Calculated properties

DyGa$_{3}$Ni$_{2}$ (#191), dilute solid solution of tin
functional: r2SCAN meta-GGA
remark: it replaces Ga; with a chemical potential of -0.51 eV for the replaced atom
solution energy relative to the elemental solute: 0.07 eV

B$_{2}$C$_{2}$La (#127), dilute N replacing C
functional: r2SCAN meta-GGA
remark: with a chemical potential of -0.46 eV for the replaced atom
solution energy relative to the elemental solute: -1.38 eV

cubic NbO$_{3}$Sr, dilute solid solution of manganese
functional: r2SCAN meta-GGA
remark: it replaces Nb; with a chemical potential of -0.12 eV for the replaced atom
solution energy relative to the elemental solute: 0.42 eV

L12 Ni3Pt (Pm-3m), dilute Ag solute
functional: r2SCAN meta-GGA
remark: it replaces Pt; with a chemical potential of -0.36 eV for the replaced atom
solution energy relative to the elemental solute: 0.83 eV